Computed values

When CaZnSbH [P3m1] is calculated with r²SCAN, the nearest-neighbour bond length d(Zn–H) is 1.67 Å, the nearest-neighbour bond length d(Ca–H) is 2.51 Å and the nearest-neighbour bond length d(Zn–Sb) is 2.62 Å.